Simulation summary

Calculations on Zn2PtY3 in No. 164 with DFT-r2SCAN (remark: metallic, and in good metals electrons carry most of the heat) yield a κ_e (Wiedemann–Franz, 300 K) of 18 W/m·K, a K/μ of 2.12, a v_l of 4.24 km s⁻¹, a shear-wave speed c_s of 2.28 km s⁻¹, an average sound speed v_avg of 2.55 km s⁻¹, a Debye temperature (Θ_D) of 271 K and a minimum phonon thermal conductivity of 0.62 W/m·K.
With DFT-r2SCAN, we obtain for WTa in No. 221 (remark: metallic, and in good metals electrons carry most of the heat) a κ_e (Wiedemann–Franz, 300 K) of 110 W/m·K, a K/μ of 3.58, a v_l of 4.43 km s⁻¹, a shear-wave speed c_s of 2.00 km s⁻¹, an average sound speed v_avg of 2.25 km s⁻¹, a Debye temperature (Θ_D) of 262 K and a minimum phonon thermal conductivity of 0.71 W/m·K.
Calculations on Hf5MgN6 in No. 12 with DFT-r2SCAN (remark: metallic, and in good metals electrons carry most of the heat) yield a κ_e (Wiedemann–Franz, 300 K) of 33 W/m·K, a K/μ of 1.45, a v_l of 6.41 km s⁻¹, a shear-wave speed c_s of 3.84 km s⁻¹, an average sound speed v_avg of 4.25 km s⁻¹, a Debye temperature (Θ_D) of 563 K and a minimum phonon thermal conductivity of 1.6 W/m·K.
With DFT-r2SCAN, we obtain for InSc3B4 in No. 47 (remark: metallic, and in good metals electrons carry most of the heat) a κ_e (Wiedemann–Franz, 300 K) of 37 W/m·K, a K/μ of 1.17, a v_l of 7.74 km s⁻¹, a shear-wave speed c_s of 4.89 km s⁻¹, an average sound speed v_avg of 5.38 km s⁻¹, a Debye temperature (Θ_D) of 684 K and a minimum phonon thermal conductivity of 1.8 W/m·K.
Calculations on NdSb in Fm-3m with r2SCAN+rVV10 (remark: metallic, and in good metals electrons carry most of the heat) yield a κ_e at 300 K (Wiedemann–Franz, r2SCAN) of 27 W/m·K, a K/μ of 1.64, a v_l of 4.04 km s⁻¹, a shear-wave speed c_s of 2.34 km s⁻¹, an average sound speed v_avg of 2.60 km s⁻¹, a Debye temperature (Θ_D) of 243 K and a minimum phonon thermal conductivity of 0.48 W/m·K.